formula  method  remark  phonon entropy S$_{ph}$ (T = 300 K) [k_B per atom]  zero point energy E$_{ZP}$ [meV/atom]
a-Si$_{25}$Se$_{60}$Te$_{15}$  r2SCAN+rVV10  a learned potential made the glass  4.59  34.8